Simulation summary

Rb2HfTe3O12 (R-3m), temperature: 300, mass of: Rb, mass: 132.9 / Boltzmann equation in r²SCAN, with Rb's mass set to 132.9 / r2SCAN Boltzmann-transport lattice thermal conductivity κ_lat at 300 K, averaged over x, y and z, with the mass of one element artificially changed 2.66 W m-1 K-1 / largest eigenvalue of κ_lat (r2SCAN, phonon BTE, T = 300 K, one element's mass altered) 2.89 W m-1 K-1 / lattice thermal conductivity along the least conductive direction at 300 K (BTE, r2SCAN, one element's atomic mass modified) 2.19 W m-1 K-1 / ratio of maximum to minimum directional lattice thermal conductivity at 300 K from the Boltzmann transport equation with r2SCAN and an altered atomic mass for one element 1.32 / direction-averaged κ_L at 300 K without isotope scattering (r2SCAN phonon BTE, modified atomic mass for one element) 2.68 W m-1 K-1 / average frequency-normalised phonon broadening at 300 K from Boltzmann transport in r2SCAN with a modified mass for one element 2.97 %
FeSi2 (Cmce), temperature: 300, mass of: Fe, mass: 101.1 / Boltzmann equation in r²SCAN, with Fe's mass set to 101.1 / r2SCAN Boltzmann-transport lattice thermal conductivity κ_lat at 300 K, averaged over x, y and z, with the mass of one element artificially changed 22.32 W m-1 K-1 / largest eigenvalue of κ_lat (r2SCAN, phonon BTE, T = 300 K, one element's mass altered) 24.14 W m-1 K-1 / lattice thermal conductivity along the least conductive direction at 300 K (BTE, r2SCAN, one element's atomic mass modified) 21.26 W m-1 K-1 / ratio of maximum to minimum directional lattice thermal conductivity at 300 K from the Boltzmann transport equation with r2SCAN and an altered atomic mass for one element 1.14 / direction-averaged κ_L at 300 K without isotope scattering (r2SCAN phonon BTE, modified atomic mass for one element) 22.77 W m-1 K-1 / average frequency-normalised phonon broadening at 300 K from Boltzmann transport in r2SCAN with a modified mass for one element 0.44 %
LaY₃S₆ (P2₁/m), temperature: 300, mass of: La, mass: 209.0 / Boltzmann equation in r²SCAN+rVV10, with La's mass set to 209 / r2SCAN Boltzmann-transport lattice thermal conductivity κ_lat at 300 K, averaged over x, y and z, with the mass of one element artificially changed 3.45 W m-1 K-1 / largest eigenvalue of κ_lat (r2SCAN, phonon BTE, T = 300 K, one element's mass altered) 4.69 W m-1 K-1 / lattice thermal conductivity along the least conductive direction at 300 K (BTE, r2SCAN, one element's atomic mass modified) 2.41 W m-1 K-1 / ratio of maximum to minimum directional lattice thermal conductivity at 300 K from the Boltzmann transport equation with r2SCAN and an altered atomic mass for one element 1.95 / direction-averaged κ_L at 300 K without isotope scattering (r2SCAN phonon BTE, modified atomic mass for one element) 3.45 W m-1 K-1 / average frequency-normalised phonon broadening at 300 K from Boltzmann transport in r2SCAN with a modified mass for one element 1.41 %
BaPo (Fm-3m), temperature: 300, mass of: Po, mass: 90.0 / Boltzmann equation in r²SCAN, with Po's mass set to 90 / r2SCAN Boltzmann-transport lattice thermal conductivity κ_lat at 300 K, averaged over x, y and z, with the mass of one element artificially changed 6.64 W m-1 K-1 / largest eigenvalue of κ_lat (r2SCAN, phonon BTE, T = 300 K, one element's mass altered) 6.64 W m-1 K-1 / lattice thermal conductivity along the least conductive direction at 300 K (BTE, r2SCAN, one element's atomic mass modified) 6.64 W m-1 K-1 / ratio of maximum to minimum directional lattice thermal conductivity at 300 K from the Boltzmann transport equation with r2SCAN and an altered atomic mass for one element 1.00 / direction-averaged κ_L at 300 K without isotope scattering (r2SCAN phonon BTE, modified atomic mass for one element) 6.68 W m-1 K-1 / average frequency-normalised phonon broadening at 300 K from Boltzmann transport in r2SCAN with a modified mass for one element 1.06 %
Ga₂SiSe (I-42d), temperature: 300, mass of: Ga, mass: 27.0 / Boltzmann equation in r²SCAN, with Ga's mass set to 27 / r2SCAN Boltzmann-transport lattice thermal conductivity κ_lat at 300 K, averaged over x, y and z, with the mass of one element artificially changed 14.25 W m-1 K-1 / largest eigenvalue of κ_lat (r2SCAN, phonon BTE, T = 300 K, one element's mass altered) 14.66 W m-1 K-1 / lattice thermal conductivity along the least conductive direction at 300 K (BTE, r2SCAN, one element's atomic mass modified) 13.42 W m-1 K-1 / ratio of maximum to minimum directional lattice thermal conductivity at 300 K from the Boltzmann transport equation with r2SCAN and an altered atomic mass for one element 1.09 / direction-averaged κ_L at 300 K without isotope scattering (r2SCAN phonon BTE, modified atomic mass for one element) 14.86 W m-1 K-1 / average frequency-normalised phonon broadening at 300 K from Boltzmann transport in r2SCAN with a modified mass for one element 0.91 %
ordered Mg₀.₅Cd₀.₅Sb₂ (F222), temperature: 300, mass of: Mg, mass: 112.4 / Boltzmann equation in r²SCAN+rVV10, with Mg's mass set to 112.4 / r2SCAN Boltzmann-transport lattice thermal conductivity κ_lat at 300 K, averaged over x, y and z, with the mass of one element artificially changed 1.60 W m-1 K-1 / largest eigenvalue of κ_lat (r2SCAN, phonon BTE, T = 300 K, one element's mass altered) 2.21 W m-1 K-1 / lattice thermal conductivity along the least conductive direction at 300 K (BTE, r2SCAN, one element's atomic mass modified) 1.29 W m-1 K-1 / ratio of maximum to minimum directional lattice thermal conductivity at 300 K from the Boltzmann transport equation with r2SCAN and an altered atomic mass for one element 1.71 / direction-averaged κ_L at 300 K without isotope scattering (r2SCAN phonon BTE, modified atomic mass for one element) 1.61 W m-1 K-1 / average frequency-normalised phonon broadening at 300 K from Boltzmann transport in r2SCAN with a modified mass for one element 2.20 %
Ag₂CdGeS₄ (Pna2₁), temperature: 300, mass of: S, mass: 24.0 / Boltzmann equation in r²SCAN, with S's mass set to 24 / r2SCAN Boltzmann-transport lattice thermal conductivity κ_lat at 300 K, averaged over x, y and z, with the mass of one element artificially changed 0.47 W m-1 K-1 / largest eigenvalue of κ_lat (r2SCAN, phonon BTE, T = 300 K, one element's mass altered) 0.51 W m-1 K-1 / lattice thermal conductivity along the least conductive direction at 300 K (BTE, r2SCAN, one element's atomic mass modified) 0.43 W m-1 K-1 / ratio of maximum to minimum directional lattice thermal conductivity at 300 K from the Boltzmann transport equation with r2SCAN and an altered atomic mass for one element 1.18 / direction-averaged κ_L at 300 K without isotope scattering (r2SCAN phonon BTE, modified atomic mass for one element) 0.48 W m-1 K-1 / average frequency-normalised phonon broadening at 300 K from Boltzmann transport in r2SCAN with a modified mass for one element 5.04 %
ZnBe3Te4 (P-43m), temperature: 300, mass of: Zn, mass: 112.4 / Boltzmann equation in r²SCAN, with Zn's mass set to 112.4 / r2SCAN Boltzmann-transport lattice thermal conductivity κ_lat at 300 K, averaged over x, y and z, with the mass of one element artificially changed 17.95 W m-1 K-1 / largest eigenvalue of κ_lat (r2SCAN, phonon BTE, T = 300 K, one element's mass altered) 17.95 W m-1 K-1 / lattice thermal conductivity along the least conductive direction at 300 K (BTE, r2SCAN, one element's atomic mass modified) 17.95 W m-1 K-1 / ratio of maximum to minimum directional lattice thermal conductivity at 300 K from the Boltzmann transport equation with r2SCAN and an altered atomic mass for one element 1.00 / direction-averaged κ_L at 300 K without isotope scattering (r2SCAN phonon BTE, modified atomic mass for one element) 20.16 W m-1 K-1 / average frequency-normalised phonon broadening at 300 K from Boltzmann transport in r2SCAN with a modified mass for one element 0.49 %